Calculated properties

Compound	Symmetry	Method	Remark	Result
MnRhNiAl	Pmmm	SevenNet-0 (machine-learned potential)	doubtful: it relaxed to a cell whose proportions differ from the given one's by over 8%	unit-cell volume 53.10 Å³; number of formula units Z 1; volume per atom 13.27 Å³
SiGe	I-4m2	DFT-PBEsol	-	conventional cell volume 66.46 Å³; number of formula units Z 2